DFT results

TiGa3 in contact with c-BN(001); r2SCAN; interfacial energy per unit area (γ_int): 3.26 J m-2
monoclinic TaTmSr2O6 (P21/c), (001) surface, outermost layer 2 O, subsurface TmTa, from the bulk band edges; r2SCAN (remark: 4f levels left out); E_vac − E_VBM: 6.05 eV
LaSF (P63/mmc), at 600 K; r2SCAN; phononic part of the thermal conductivity: 2.1 W/m-K; lattice thermal conductivity κ_pure of isotopically pure material: 2.1 W/m-K; lattice thermal conductivity κL for 100 nm grains: 1.8 W/m-K; thermal diffusivity of the lattice: 1.0 mm²/s; CV: 2.06 MJ/(m³ K); anharmonic linewidth/frequency (heat-capacity-weighted, %): 5.2
zircon VTbO4, electron transport; r2SCAN + SOC; Seebeck coefficient at 600 K and a carrier concentration of 1e+18 cm⁻³: -606 μV K⁻¹; Seebeck coefficient at 600 K and a carrier concentration of 1e+19 cm⁻³: -408 μV K⁻¹; Seebeck coefficient at 600 K and a carrier concentration of 1e+20 cm⁻³: -217 μV K⁻¹; Seebeck coefficient at 600 K and a carrier concentration of 1e+21 cm⁻³: -73 μV K⁻¹